Calculated properties

full matrix elements in PBEsol, on HSE06's bands gives ZnSc$_2$S$_4$ thiospinel a μ$_p$ (full-matrix-element calculation) of 48 cm²/Vs.

full matrix elements in PBEsol, on HSE06's bands predicts that MgBeSe$_2$ (space group I$\bar{4}$2d) has a μ$_p$ (full-matrix-element calculation) of 55 cm²/Vs.